Q: What does hybrid DFT (HSE06) give for untwinned (type-A) CoSi$_2$(111)/Si(111) heterointerface with Ge atoms occupying Si sites (1.95×10¹⁴ per cm²) (remark: an idealized interface; the same calculation in r2SCAN failed its lab check)?
A: The electron barrier is 0.31 eV and the hole barrier is 0.85 eV.

Task: estimate the r2SCAN with HSE06 band edges result for the nickel disilicide/AlGaAs$_2$ (110) interface (remark: this method failed a lab check: a barrier's change between two contacts on one III–V crystal; this method failed a lab check: a barrier's change between two nitrides or other such compounds on Si or Ge).
Answer: electron barrier 0.88 eV and hole barrier 0.85 eV

Task: estimate the r2SCAN with HSE06 band edges result for TaB on 3C-SiC(110) (remark: this method failed its lab check).
Answer: electron barrier 0.36 eV and hole barrier 1.86 eV

Q: What does r2SCAN+rVV10 with HSE06 band edges give for Fm-3m Ni(100) on Fm-3m BaTe(100) (remark: this method failed a lab check: a barrier's change between two metals on one substrate)?
A: The electron barrier is 0.233 eV and the hole barrier is 1.81 eV.

Q: What does r2SCAN+rVV10 with HSE06 band edges give for a film of yttrium disilicide (001) (I4$_1$/amd) on zinc germanium phosphide (110) (I-42d), lattice match 2 (remark: this method failed a lab check: a barrier's change between two metals on one substrate)?
A: The electron barrier is 0.997 eV and the hole barrier is 0.871 eV.

Task: estimate the r2SCAN+rVV10 with HSE06 band edges result for Pm-3m SmRh(110) on Fm-3m ZrO2(110) (remark: this method failed a lab check: a barrier's change between two metals on one substrate; 4f levels left out).
Answer: electron barrier 1.42 eV and hole barrier 3.57 eV

Q: What does r2SCAN with HSE06 band edges give for the titanium digermanide/InAlP$_2$ (001) interface (remark: this method failed a lab check: a barrier's change between two contacts on one III–V crystal; this method failed a lab check: a barrier's change between two nitrides or other such compounds on Si or Ge)?
A: The electron barrier is 1.27 eV and the hole barrier is 0.97 eV.

Q: What does r2SCAN+rVV10 with HSE06 band edges give for a film of nickel monoboride (010) (Cmcm) on gallium nitride (100) (F-43m) (remark: this method failed a lab check: a barrier's change between two metals on one substrate)?
A: The electron barrier is 1.02 eV and the hole barrier is 1.98 eV.

Q: What does r2SCAN+rVV10 with HSE06 band edges give for a film of MgPd (111) (Pm-3m) on palladium thiophosphate (0001) (P-3m1) (remark: this method failed a lab check: a barrier's change between two metals on one substrate)?
A: The electron barrier is 0.45 eV and the hole barrier is 2.07 eV.

Task: estimate the r2SCAN with HSE06 band edges result for the Ta$_2$AlC/indium phosphide (100) interface (remark: this method failed its lab check).
Answer: electron barrier 0.22 eV and hole barrier 1.11 eV

Task: estimate the r2SCAN with HSE06 band edges result for the pentatungsten trisilicide/boron arsenide (001) interface (remark: this method failed its lab check).
Answer: electron barrier 1.36 eV and hole barrier 0.40 eV

Q: What does r2SCAN with HSE06 band edges give for the trimolybdenum silicide/silicon (111) interface, with Ti segregated at the interface (remark: this method failed its lab check)?
A: The electron barrier is 0.56 eV and the hole barrier is 0.56 eV.